First-principles data

r2SCAN gives CaIn2Ga [I4/mmm] a reflectance at 450 nm of 75 %, a reflectance at 550 nm of 74 %, a reflectance at 633 nm of 78 % and a reflectance at 650 nm of 78 %.
r2SCAN gives In8Bi [I4/mmm] a reflectance at 450 nm of 83 %, a reflectance at 550 nm of 85 %, a reflectance at 633 nm of 86 % and a reflectance at 650 nm of 85 %.